Computed values

[r2SCAN] AlSiCN in Pmn21: theoretical density = 3.24 g/cm³, E_compound − E_competing phases = 53 meV per atom, cohesive energy = 6.08 eV per atom
[r2SCAN] TiTa3B4 in Pmm2, +1.2% uniaxial strain along [001]: electronic DOS in a window of about ±0.2 eV centered on the Fermi energy = 0.235 states/eV per atom, E_strain = 2.322 meV per atom, σ (uniaxial, tension positive) = 5.525 GPa
[r2SCAN+rVV10] CdZn4Te5 in P3m1, at 300 K: cubic anharmonicity of the forces at classical thermal amplitudes as a percentage of the harmonic term = 23, 100 × τ_4ph⁻¹/τ_total⁻¹ for heat-carrying modes = 24, percentage contribution of tunneling to thermal conductivity = 3
[r2SCAN] Ba3InGa2O8 in C2/m: electron effective mass = 5.80 mₑ
[r2SCAN] La2Co2Cu in Immm (remark: metallic, and in good metals electrons carry most of the heat): bulk/shear modulus ratio = 3.45, longitudinal wave velocity = 3.61 km/s, transverse elastic wave velocity v_t = 1.65 km/s, mean sound speed = 1.86 km/s, Debye temperature (Θ_D) = 205 K, glass limit of κ_lat = 0.52 W m⁻¹ K⁻¹
[r2SCAN with HSE06 band edges] alpha-AgGaO2, Sr_Ag center, in equilibrium with the phases into which the crystal would decompose (remark: further charges may be stable): defect formation energy E^f for a mid-gap Fermi level = 2.68 eV
[PET-MAD-S 1.6 (machine-learned potential)] SrCuSF in P4/nmm: formation energy = -2.34 eV per atom
[HSE12+SOC] HfCdMg2 in P4/mmm, on the lattice of TiCdMg2: calculated bandgap = 0.00 eV
[PBEsol] Zr3NiAuCuAl3 in P-6: electronic DOS in a window of about ±0.2 eV centered on the Fermi energy = 0.478 states/eV per atom, Hill-averaged shear modulus G_H = 72.46 GPa, E_Hill = 185.9 GPa, single-crystal elastic constant C11 = 223.9 GPa, single-crystal elastic constant C12 = 90.56 GPa, single-crystal elastic constant C13 = 115.1 GPa
[PBEsol+DMFT at 600 K with a fixed double counting, paramagnetic] V3MnFe2 in P4/mmm, double counting: fixed, bands: pbesol, kelvin: 600: PM-state E_gap (DMFT) = 0.0 eV, m*/m_band (DMFT) = 2.06, DMFT-calculated electronic heat capacity coefficient per f.u. = 60.8 mJ/(mol K²), maximum persistent local moment μ_loc (one Cartesian component, paramagnetic DMFT) = 0.94 Bohr magnetons, largest single-axis instantaneous local moment from dynamical mean-field theory = 2.01 Bohr magnetons
[r2SCAN + SOC] Fr6SnCl8 in R-3: SOC-induced valence-band spin splitting = 0.00 meV, valence-band spin-splitting strength α_v = 0.00 eV Å, conduction-band spin splitting = 0.00 meV, spin-splitting coefficient α_CB = 0.00 eV Å
[r2SCAN] Y2Fe7 in R-3m: log-log slope of magnetic moment versus volume = 0.73, B = 109 GPa